{"formula": "OsAlO4", "sg": "P2_1/c, #14", "xc": "rev-vdW-DF2", "calculated Eg [eV]": 0.00}
{"formula": "BaSn2Te3", "sg": "P-3m1, #164", "xc": "vdW-DF2", "calculated Eg [eV]": 0.80}
{"formula": "TiAu4", "sg": "I4/m", "xc": "r2SCAN-L", "calculated Eg [eV]": 0.00}
{"formula": "Cs2MgH4", "sg": "Pnma, #62", "xc": "HSE06 hybrid DFT", "calculated Eg [eV]": 4.86}
{"formula": "V3Si2O8", "sg": "Pc, #7", "xc": "HSE06 hybrid DFT", "calculated Eg [eV]": 1.70}
{"formula": "Heusler NbCo2Al", "sg": "Fm-3m, #225", "case": "uniaxial [001] strain of -1.5%, laterally clamped", "xc": "LDA+SOC", "calculated Eg [eV]": 0.00}
{"formula": "ZnNb6S8", "sg": "P-3, #147", "xc": "HSE06 hybrid DFT", "calculated Eg [eV]": 0.00}
{"formula": "ZrMoS4", "sg": "Pm, #6", "case": "(001) plane strained biaxially by -1.5%", "xc": "PBEsol+DMFT", "calculated Eg [eV]": 0.00}
{"formula": "Ag2MgF4", "sg": "Cmmm, #65", "xc": "HSE06 hybrid DFT", "calculated Eg [eV]": 2.92}
{"formula": "SnGeO4", "sg": "Cmmm, #65", "case": "(100) plane strained biaxially by -1.2%", "xc": "HSE06 hybrid DFT", "calculated Eg [eV]": 3.15}
{"formula": "SnSiO4", "sg": "Cmmm", "case": "+2% uniaxial strain along [001]", "xc": "WC", "calculated Eg [eV]": 2.04}
{"formula": "HfRuGa2", "sg": "Cmcm, #63", "xc": "GAM", "calculated Eg [eV]": 0.00}
{"formula": "Ag2PtF6", "sg": "R-3, #148", "xc": "HSE06 hybrid DFT", "calculated Eg [eV]": 4.20}
{"formula": "α-Co2P2O7", "sg": "P21/c", "xc": "r2SCAN+U", "calculated Eg [eV]": 3.53}
{"formula": "Ti2Co2NiCuZnIn", "sg": "P4/nmm, #129", "xc": "r2SCAN meta-GGA", "calculated Eg [eV]": 0.00}
{"formula": "LiAg24Sr7F48", "sg": "Cmm2, #35", "xc": "HSE06 hybrid DFT", "calculated Eg [eV]": 0.43}
{"formula": "KMo3Se3", "sg": "P6_3/m, #176", "xc": "HSE06 hybrid DFT", "calculated Eg [eV]": 0.00}
{"formula": "TlPb2CeBr8", "sg": "P2/m, #10", "xc": "r2SCAN+U", "calculated Eg [eV]": 2.09}
{"formula": "YAgUS4", "sg": "Imma, #74", "xc": "HSE06 hybrid DFT", "calculated Eg [eV]": 1.84}
{"formula": "Zn2GeO4", "sg": "P4122", "xc": "HSE06 hybrid DFT", "calculated Eg [eV]": 3.70, "lab value": "Zn2GeO4 (R-3): band gap 4.68 eV"}
{"formula": "CaAu2GaAl", "sg": "P4/nmm, #129", "xc": "HSE06 hybrid DFT", "calculated Eg [eV]": 0.00}
{"formula": "Ho2MgGe2", "sg": "P4/mbm, #127", "xc": "HSE06 hybrid DFT", "remark": "4f levels left out", "calculated Eg [eV]": 0.00}
{"formula": "BaFe2As4O14", "sg": "C2/c, #15", "case": "in the BaFe2P4O14 lattice", "xc": "PBEsol+DMFT", "calculated Eg [eV]": 3.62}
{"formula": "K2TmPuO6", "sg": "Fm-3m", "xc": "r2SCAN meta-GGA", "remark": "4f levels left out", "calculated Eg [eV]": 2.08}
{"formula": "Ga7As4Sb3", "sg": "R3m, #160", "case": "P = 2 GPa", "xc": "HISS", "calculated Eg [eV]": 0.69}
{"formula": "orthorhombic Sb2Se3", "xc": "HSE06 hybrid DFT", "calculated Eg [eV]": 1.41, "lab value": "band gap 1.15 eV"}
{"formula": "c-Zr3N4", "sg": "I-43d", "xc": "HSE06 hybrid DFT", "calculated Eg [eV]": 1.56, "lab value": "band gap 1.6 eV (cubic (c-Zr3N4))"}
{"formula": "C7H9ClN4O4S", "sg": "P-1, #2", "xc": "HSE06 hybrid DFT", "calculated Eg [eV]": 2.74}
{"formula": "Ba2PdS", "sg": "Fd-3m, #227", "xc": "HSE12s", "calculated Eg [eV]": 1.16}
{"formula": "Pt8GaAl2", "sg": "Immm, #71", "xc": "r2SCAN meta-GGA", "calculated Eg [eV]": 0.00}
{"formula": "BaCu3Se3", "sg": "Pm-3n, #223", "xc": "HSE06 hybrid DFT", "calculated Eg [eV]": 0.00}
{"formula": "HfRhP", "sg": "Pnma", "xc": "r2SCAN meta-GGA", "calculated Eg [eV]": 0.00}